At the GGA-PBE level, DyAlO3 (space group Pnma) (remark: 4f levels left out) shows a theoretical band gap of 5.78 eV.

Experiment gives Mo0.5Ru0.5 (alloy) a band gap of 0 eV (a metal, no gap). At the revPBE level, MoRu (space group P-6m2) shows a theoretical band gap of 0.00 eV.